DFT (r2SCAN) gives Rb2HfO3 (rubidium hafnium oxide) [Pnma, #62] a shear modulus of elasticity of 22 GPa and a modulus of elasticity of 58 GPa.
hybrid DFT (HSE06) predicts that a neutral Cd monovacancy (V_Cd) in MgCdHgTe3 (magnesium cadmium mercury telluride) [P-4m2, #115] (24 atoms/cell) (remark: doubtful: the moment doesn't fit the electron count, so bands are partly filled on this k-mesh) has a theoretical widest band gap in the vicinity of the Fermi level of 1.013 eV, a theoretical energy gap between occupied and unoccupied states of 0.000 eV, a net spin magnetisation per cell of 1.242 μB and a largest on-site spin moment of 0.236 μB.
r2SCAN+U predicts that Fe2O(SO4)2(110) surface [C2/m, #12] (half a plane of O termination above O, S, half a plane of O and Fe) has a Fe magnetic moment (topmost sites, within atomic spheres) of 3.72 μB.
r2SCAN+U predicts that K2AgCeBr6 (potassium silver cerium bromide) [P21/c, #14] has an occupied Ce 4f band center relative to the valence band maximum of -0.13 eV, a Br 4p electron count per atom (filled states) of 5.5 and an occupied Br 4p band center relative to the valence band maximum of -2.38 eV.